Computed values

Sr₂YVO₆ in P2₁/c, #14
functional: r2SCAN
cell volume per atom: 13.2 Å^3/atom